Calculated properties

Ba2IrSnN (space group P4/mmm) was studied in r2SCAN+rVV10, where its electric field gradient (EFG) V_zz at nitrogen nuclei equals -5.82 ×10²¹ V/m², its asymmetry parameter η of the N EFG tensor equals 0.00, its absolute value of the nuclear quadrupole coupling constant of nitrogen equals 2.87 MHz and its highest pure quadrupole resonance frequency of nitrogen equals 2.16 MHz.
a TaGe(221) slab (space group No. 198) was studied in r2SCAN, where its surface energy γ equals 2.09 J/m^2.
an A15 V3As(100) slab (outermost layer V2As, subsurface V) was studied in r2SCAN, where its work function equals 3.98 eV.
Within PBEsol, CoPd4Zn (space group No. 123) is found to have an atomic volume of 13.6 Å3/atom.
Pt2ZrIn (space group No. 59) was studied in r2SCAN, where its density of states at the Fermi level with spin-orbit coupling equals 0.54 per eV per atom.
Within r2SCAN+rVV10, B0.901N0.099:H glass (29 at.% H, 2.025 g/cc) (remark: a learned potential made the glass) is found to have a Cahill-Pohl minimum thermal conductivity at room temperature of 2.0 W/m·K, a Cahill-Pohl minimum thermal conductivity at high temperature of 3.7 W/m·K, a longitudinal acoustic velocity of 10.9 km/s and a transverse sound speed c_T of 6.54 km/s.
UCu2P2 (space group No. 164) was studied in r2SCAN, where its color coordinate L* equals 73, its a* coordinate in CIELAB color space equals 2, its yellowness (b*) equals -1 and its chroma C* equals 2.
KBa2Au4 (space group No. 122) was studied in r2SCAN, where its calculated bandgap energy equals 0.00 eV.
AuPbBi (space group No. 156) (at the lattice parameters of AuSnBi) was studied in PET-OMat-S (machine-learned potential), where its frequency of the lowest Γ-point optical mode (negative values denote imaginary frequencies) equals 75.87 cm-1.
SnSe2 (0001) [P-3m1] deposited on IrF3 (0001) [R-3c] was studied in r2SCAN+rVV10 with HSE06 band edges, where its valence band discontinuity ΔE_v (positive if higher in SnSe2) equals -0.11 eV and its conduction band discontinuity ΔE_c (positive if higher in SnSe2) equals -2.07 eV.
Within r2SCAN+rVV10 with HSE06 band edges, F-43m YNiSb(110) on F-43m YPtSb(110) is found to have a valence band discontinuity ΔE_v (positive if higher in YNiSb) of -0.560 eV and a conduction band discontinuity ΔE_c (positive if higher in YNiSb) of -0.801 eV.
Within r2SCAN, Ta14NbRu (space group Cmmm) is found to have an absolute value of the nuclear quadrupole coupling constant of ruthenium of 19.0 MHz and a highest pure quadrupole resonance frequency of ruthenium of 5.35 MHz.
A P atom occupying a C lattice site (PC) (site 3 of 3) in Hf4NbC5 (space group No. 166) (substituted fraction x = 1/20) was studied in r2SCAN, where its unit cell dimension a equals 3.280 Å, its unit-cell edge length c equals 40.19 Å, its mean dopant–neighbour distance over the 6 closest atoms equals 2.434 Å and its ΔV/V (per-atom volumes) equals 2.155 %.
The Al-La pair (AlHf–LaZr) in ordered Hf0.5Zr0.5O2 (space group No. 7) (ordered alloy phase) was studied in HSE06 (remark: the host may rearrange around Al_Hf–La_Zr(+1); a lower state of Al_Hf–La_Zr(+1) may be missing; Al_Hf–La_Zr can rearrange into a lower defect; shallow levels aren't counted), where its highest thermodynamically stable charge state equals 1 e.
Within r2SCAN, La5Pd6In11 (space group No. 65) is found to have a La 5d projected DOS at the Fermi level (states/eV per La atom) of 0.48, a La 4f projected DOS at the Fermi level (states/eV per La atom) of 0.060, a Pd 4d projected DOS at the Fermi level (states/eV per Pd atom) of 0.14, an In 5s projected DOS at the Fermi level (states/eV per In atom) of 0.041 and an In 5p projected DOS at the Fermi level (states/eV per In atom) of 0.26.
Within r2SCAN, TiInC (space group No. 156) is found to have a density of 6.21 g/cm³, a decomposition energy (negative if stable) of 474 meV per atom, an E_coh of 5.08 eV/atom and a D(E_F) of 0.30 per eV per atom.
Within r2SCAN, SrMnN2 (space group No. 64) is found to have a formation energy of -0.80 eV/atom.
MnFe3(PO4)4 (space group No. 6) was studied in HSE06, where its calculated bandgap energy equals 2.90 eV.
Interstitial V in V2O5 (space group Cc) (in the growth that favours it most) was studied in r2SCAN with HSE06 band edges, where its defect formation energy of the +5 charge state for E_F at the valence band edge equals -10.04 eV and its defect formation energy of the +3 charge state for E_F at the valence band edge equals -6.41 eV.
Within r2SCAN+rVV10, Hf4AsTe5 (space group No. 12) is found to have an electron occupation of the 5d subshell per hafnium atom of 3.0, a Hf 5d-band center vs. E_F (occupied states) of -3.22 eV, an electron occupation of the 4s subshell per arsenic atom of 1.4, an As 4s-band center vs. E_F (occupied states) of -12.53 eV, an electron occupation of the 4p subshell per arsenic atom of 3.8 and an As 4p-band center vs. E_F (occupied states) of -4.65 eV.
Within r2SCAN, the (010) surface of Ag2AuGe2Si3P6 (space group Cm) is found to have a work function of 5.27 eV.
Ba2ZrO4 (001) [I4/mmm] deposited on NaBr (100) [Fm-3m] was studied in r2SCAN+rVV10 with HSE06 band edges, where its valence band discontinuity ΔE_v (positive if higher in Ba2ZrO4) equals 0.112 eV and its conduction band discontinuity ΔE_c (positive if higher in Ba2ZrO4) equals -0.616 eV.
Zr2FeIr9 (space group No. 123) was studied in r2SCAN, where its shear modulus μ equals 158 GPa, its Young's modulus E equals 401 GPa, its negative ratio of transverse to axial strain equals 0.27, its density equals 18.2 g/cm³, its K equals 295 GPa and its A^U equals 0.53.
a gamma-molybdenum monocarbide(10-10) slab (space group No. 187) (outermost layer Mo, subsurface C) was studied in r2SCAN, where its work function equals 5.04 eV. Experimentally, MoC (phase not stated) has a work function of 3.8 eV.